| formula | space group | case | method | remark | result |
|---|---|---|---|---|---|
| α-quartz silicon dioxide | P3_221 | C_O–S_O center | hybrid DFT (HSE06) | C_O–S_O(+3) may not be converged; S_O(+2) may not be converged; the host may rearrange around S_O(+2) | binding energy (positive if they attract) (Fermi level at the valence band's top) 0.68 eV |
| monoclinic zirconium dioxide | P2_1/c | Ca_Zr–H_i center | PBE0 | the host may rearrange around Ca_Zr–H_i(+1); the host may rearrange around Ca_Zr(0) | binding energy (positive if they attract) (Ca_Zr(0) + H_i(+1) → Ca_Zr–H_i(+1)) 0.44 eV |